{"compound": "gadolinium scandate (GdScO3)", "space_group": "R-3", "method": "r2SCAN meta-GGA", "average spin moment per Gd atom including induced moments [μ_B]": 7}
{"compound": "rhombohedral lanthanum ferrite", "method": "r2SCAN meta-GGA", "average spin moment per Fe atom including induced moments [μ_B]": 4.7}
{"compound": "copper(II) hydrogen sulfate (Cu(HSO4)2)", "space_group": "P21/c", "method": "r²SCAN+U", "average spin moment per Cu atom including induced moments [μ_B]": 1}
{"compound": "TiTaVO6", "space_group": "P42nm", "method": "r²SCAN+U", "average spin moment per V atom including induced moments [μ_B]": 2}